Calculated properties

- monoclinic HoWSiB2 (space group P21/m): DFT-r2SCAN unit cell volume (Z = 2) 129.4 Å³, volume per atom 12.94 Å³
- cubic La7Sb3As6 (space group Fm-3m): DFT-r2SCAN unit cell volume 1975 Å³, number of atoms in the cell 64, volume per atom 30.86 Å³
- Pb6TeSe3Br4 (space group P1): DFT-r2SCAN unit cell volume (14 atoms) 502.1 Å³, volume per atom 35.87 Å³
- tetragonal Li2ZnGeS4 (space group I-42m): DFT-r2SCAN unit cell volume (Z = 2) 315.1 Å³
- Ba2Sb (space group Fm-3m): DFT (LDA) unit cell volume (Z = 4) 518.1 Å³
- Ba2As (space group I4/mmm): rMS-RPBEl unit cell volume 469.8 Å³, number of formula units Z 4
- A15 V3Sn: DFT-HSE06 unit cell volume (8 atoms) 118.4 Å³
- HfCuAl (space group Imma): DFT-r2SCAN unit cell volume 189.5 Å³, number of formula units Z 4
- TaSiC2 (space group P63mc): PET-OMat-S (machine-learned potential) unit cell volume (Z = 2) 99.17 Å³
- scheelite-type KIO4: r2SCAN+rVV10 unit cell volume 397.4 Å³, number of atoms in the cell 24
- monoclinic Sb6Te3Se (space group Pm): DFT-PBEsol unit cell volume 296.4 Å³, number of formula units Z 1
- trigonal WSi3C4 (space group P3m1): DFT-PBEsol unit cell volume (Z = 1) 87.57 Å³, volume per atom 10.95 Å³
- monoclinic InAl3As4 (space group Cm): SevenNet-l3i5+D3(BJ) (machine-learned potential) unit cell volume 387.4 Å³, number of formula units Z 2
- orthorhombic Ta4WB5 (space group Cmcm): DFT-PBE unit cell volume 446.8 Å³, number of formula units Z 4
- hexagonal Sc6OsTe2 (space group P-62m): r2SCAN+rVV10 unit cell volume (Z = 1) 198.1 Å³
- hexagonal Ti3Se4 (space group P63/m): DFT-PBE unit cell volume 303.9 Å³, number of atoms in the cell 14
- rhombohedral TiRuCN (space group R3m): DFT-PBEsol unit cell volume (hexagonal axes) 118.2 Å³, number of formula units Z 3
- Ta5Mn (space group P4/mmm): DFT-PBEsol unit cell volume (Z = 1) 98.47 Å³, volume per atom 16.41 Å³
- cubic Na2TlBi (space group Fm-3m): DFT-r2SCAN unit cell volume 447.2 Å³, number of atoms in the cell 16
- monoclinic In3ZrS6 (space group P21/m): DFT-r2SCAN unit cell volume (Z = 2) 472.2 Å³
- tetragonal TiOF (space group P4/mmm): r2SCAN+rVV10 unit cell volume (3 atoms) 31.89 Å³
- HfTiSi (space group P-62m): mBEEF unit cell volume 151.0 Å³, number of atoms in the cell 9
- tetragonal Rb4OI (space group P4/nmm): r2SCAN+rVV10 unit cell volume (12 atoms) 537.1 Å³, volume per atom 44.76 Å³
- tetragonal LaRu2GeSi (space group I4mm): DFT-r2SCAN unit cell volume (Z = 2) 183.2 Å³